First-principles data

MnTe (I-4m2) / LDA / total spin moment per formula unit 0.00 μB
Zr<sub>4</sub>SiC<sub>3</sub> (P6<sub>3</sub>/mmc) / r²SCAN / total spin moment per formula unit 0.00 μB
In<sub>5</sub>Al<sub>4</sub>P<sub>9</sub> (I-4m2) / r²SCAN+rVV10 / total spin moment per formula unit 0.00 μB
hausmannite (Mn<sub>3</sub>O<sub>4</sub>) / r²SCAN+U+rVV10 / total spin moment per formula unit 0.00 μB
LiLa<sub>2</sub>LuSi<sub>2</sub>O<sub>8</sub>F<sub>2</sub> (P2<sub>1</sub>) / PBE0 / total spin moment per formula unit 0.00 μB
Co3CuAg4 (P3m1) / HISS (remark: another spin order may be lower) / total spin moment per formula unit 6.15 μB
Ga<sub>4</sub>GeSiS<sub>4</sub> (R3m) / r²SCAN+rVV10 / total spin moment per formula unit 0.00 μB
Gd<sub>8</sub>MnGa<sub>7</sub>O<sub>24</sub> (P2<sub>1</sub>/c) / r²SCAN (remark: the magnetic order is undecided) / total spin moment per formula unit 0.00 μB
CaMnTc2O6 (R3) / r²SCAN+U / total spin moment per formula unit 5.0 μB
Ag<sub>2</sub>CuNbTe<sub>4</sub> (P-42m) / r²SCAN+rVV10 / total spin moment per formula unit 0.00 μB
HfVZn<sub>2</sub> (Fm-3m) / r²SCAN / total spin moment per formula unit 0.00 μB
Tl<sub>2</sub>IrF<sub>6</sub> (I4/mmm) / r²SCAN / total spin moment per formula unit 0.00 μB
Na<sub>2</sub>BiInSe<sub>4</sub> (P2/c) / r²SCAN / total spin moment per formula unit 0.00 μB
Ca<sub>2</sub>InVO<sub>6</sub> (C2/m) / PBE+U / total spin moment per formula unit 0.00 μB
PdCrO<sub>2</sub> (C2/m) / revPBE / total spin moment per formula unit 0.00 μB
Cs2Li2SrF7 (C2/m) / r²SCAN / total spin moment per formula unit 1.00 μB